First-principles data

Q: What does DFT-r2SCAN give for B20 cobalt monogermanide (P2_13)?
A: The cell volume (Z = 4) is 96.08 Å³.

Q: What does DFT-r2SCAN give for HfTi2Cr3Ge3 (Amm2)?
A: The cell volume (Z = 2) is 279.9 Å³.

Q: What does SevenNet-l3i5 (machine-learned potential) give for CCrNTi (P4mm)?
A: The unit cell volume (Z = 2) is 75.42 Å³ and the volume per atom is 9.427 Å³.

Task: estimate the DFT (LDA) result for In2AlAsSb2 (I-4m2).
Answer: volume of the unit cell (Z = 2) 357.8 Å³ and volume per atom 29.82 Å³